Crystal  Symmetry  Case  Theory  Remark  Result
(0 0 1)-oriented β-AgCuPO4 surface  -  Ag termination above O, from the bulk band edges  DFT (r2SCAN)  -  CBM depth below vacuum 4.88 eV
V2MoF8  C2/m  -  r2SCAN+U  may be too low, without LO-TO splitting  phonon cut-off frequency ν_max 657 cm^-1
Sr3In4Pb  Cmcm, #63  -  DFT (r2SCAN)  -  reflectance at 450 nm 63 %; reflectance at 550 nm 59 %; reflectance at 633 nm 56 %; reflectance at 650 nm 56 %
CrTi2HfC2N2  Cm, #8  SL with (m, n) = (4, 4)  MS-B86bl  -  magnetic moment per atom 0.27 Bohr magnetons per atom
Cu2InGaSe4  I-4  -  hybrid DFT (HSE06)  -  mixing energy relative to CuGaSe2 and CuInSe2 in the I-42d structure 2.786 meV per atom
InAl2  I4/mmm, #139  -  DFT (PBEsol)  without LO-TO splitting  ω_max(Γ) 266 cm^-1
Y2ZnS4  Pnma  Zr on Y's site, site 4a at 0 0 0  r2SCAN with HSE06 band edges  -  zero-phonon transition energy for hole capture by the q = 0 defect 2.44 eV; lattice relaxation energy for hole capture by the 0 charge state 0.40 eV; mean phonon energy ħω for hole capture at q = 0 38 meV; lower bound on the HR factor for hole capture at charge 0 10.6; classical barrier for nonradiative hole capture in charge state 0 2.59 eV; peak emission energy Eem for hole capture at charge 0 (if radiative) 2.04 eV
RbCoIrCl6  C2, #5  -  r2SCAN+U+rVV10  -  Co-projected spin moment magnitude from a calculation with spin-orbit coupling 2.67 μB; net spin magnetisation including spin-orbit coupling 3.00 μB per formula unit
RbNiNpS4  P2_1/m, #11  237Np Mössbauer effect  DFT (r2SCAN)  -  Np Mössbauer isomer shift with respect to NpAl2 0.00 mm/s
Sr4Fe3WO12  P4/mmm, #123  -  r2SCAN+U shifted to the HSE06 gap  -  long-wavelength index of refraction 2.61; optical permittivity ε_opt 6.82; refractive index n (λ = 589 nm) 2.01; birefringence in the long-wavelength limit 0.439; birefringence (λ = 589 nm) 0.671; direct absorption onset at α = 1 μm⁻¹ 1.20 eV
Rb2CeZn3F12  R-3m, #166  -  DFT (r2SCAN)  -  nearest-neighbour bond length d(Zn–F) 1.97 Å; nearest-neighbour bond length d(Ce–F) 2.24 Å; nearest-neighbour bond length d(Rb–F) 2.85 Å
Ta5Nb4Au2  P-1, #2  -  DFT (r2SCAN)  -  number of 5d electrons per tantalum atom in filled states 4.0; centroid of the occupied Ta 5d PDOS (EF = 0) -1.94 eV; number of 4d electrons per niobium atom in filled states 4.3; centroid of the occupied Nb 4d PDOS (EF = 0) -1.88 eV; number of 5d electrons per gold atom in filled states 9.5; centroid of the occupied Au 5d PDOS (EF = 0) -5.35 eV
iron(III) borate  Pnma, #62  -  r2SCAN+U  -  theoretical smallest valence-to-conduction band separation at the same k-point 2.52 eV
Ag(001)/Mg2SiO4(100) interface  -  -  r2SCAN+rVV10  -  vertical distance across the interface 2.12 Å
MgHgS2  R-3m  -0.5% biaxial strain in the (0001) plane  DFT (PBEsol)  -  strain energy per atom 0.262 meV per atom; average in-plane stress (tensile positive) -0.355 GPa
Ni2SeS3  -  sheet  DFT (PBEsol)  -  theoretical widest band gap in the vicinity of the Fermi level 0.372 eV; theoretical HOMO-LUMO energy gap ΔEHL 0.372 eV